## MgGa2Te2Se2 (C2)
r2SCAN+rVV10 results
elastic constant (C11): 73.9 GPa
elastic constant (C12): 31.0 GPa
elastic constant (C13): 14.1 GPa
elastic constant (C22): 49.1 GPa
elastic constant (C23): 30.4 GPa
elastic constant (C33): 55.4 GPa

## triclinic Cu7GaAl4 (#2)
r2SCAN results
states at the Fermi level: 0.19 per eV per atom